Calculated properties

At the GGA-PBEsol level, As1 S1 Se2 Tl3 (Cm, No. 8) shows a volume of the conventional unit cell of 379.3 Å³ and a number of atoms in the cell of 14.
According to r2SCAN+rVV10, Au1 Pt2 Sn1 (P4/mmm, No. 123) has a unit-cell volume (Z = 1) of 67.17 Å³ and a volume per atom of 16.79 Å³.
According to r2SCAN+U, Co1 Cu2 Mn3 O24 P6 (P1, No. 1) has a conventional cell volume (Z = 1) of 419.4 Å³.
At the GGA-PBEsol level, Mg1 Na2 S1 Te2 Zn1 (Cm, No. 8) shows a unit cell volume of 370.8 Å³, a number of formula units Z of 2 and a volume per atom of 26.48 Å³.
According to r²SCAN, N4 Pa3 Se1 (P4/mmm, No. 123) has a volume of the conventional unit cell of 130.9 Å³, a number of formula units Z of 1 and a volume per atom of 16.36 Å³.
According to LDA, Li2 Sr1 Te2 (I4/mmm, No. 139) has a cell volume V of 251.9 Å³ and a number of formula units Z of 2.
At the r²SCAN level, Ce3Ni2Ga2 (Pbcm) shows a volume of the conventional unit cell of 584.6 Å³ and a number of formula units Z of 4.
At the GGA-PBEsol level, CsH (P63/mmc) shows a cell volume V of 118.0 Å³ and a number of formula units Z of 2.
At the rev-vdW-DF2 level, In2 S2 Te1 (C2, No. 5) shows a unit cell volume of 526.6 Å³ and a number of formula units Z of 4.
According to r²SCAN, B1 Br1 O3 Sn2 (P321, No. 150) has a volume of the conventional unit cell of 136.5 Å³ and a number of formula units Z of 1.
According to PET-OMAD-S (machine-learned potential), Ge7 Pb1 (P3m1, No. 156) has a volume of the conventional unit cell (Z = 1) of 199.1 Å³ and a volume per atom of 24.89 Å³.
At the r²SCAN level, Ge2 Pr3 Ru2 (Pbcm, No. 57) shows a unit cell volume (Z = 4) of 633.6 Å³.
According to Stillinger-Weber (force field), S1 Se1 Te1 Zn3 (P3m1, No. 156) has a volume of the unit cell (12 atoms) of 285.6 Å³.
At the GGA-PBE level, O6 Ru1 Sr2 Ti1 (I4/m, No. 87) shows a conventional cell volume (20 atoms) of 244.9 Å³.
According to OFR2, Fe2 Pd2 Sc3 Zr1 (I4mm, No. 107) has a conventional cell volume (16 atoms) of 260.0 Å³ and a volume per atom of 16.25 Å³.
At the r²SCAN level, H4 Rh1 Th1 (P2$_{1}$/m, No. 11) shows a unit cell volume of 121.6 Å³, a number of formula units Z of 2 and a volume per atom of 10.13 Å³.